DFT results

r2SCAN meta-GGA predicts that a single antimony impurity atom in AlCu2Mn Heusler alloy (Fm-3m, no. 225) (remark: it replaces Al) has a solution energy E_sol at solute saturation of 1.08 eV and a volume change of the host lattice of 9.6 Å³ per solute atom. r2SCAN meta-GGA predicts that a dilute Co solute in TiB (Pnma) (remark: it replaces B) has a solution energy E_sol at solute saturation of 1.86 eV and a volume change of the host lattice of 7.1 Å³ per solute atom.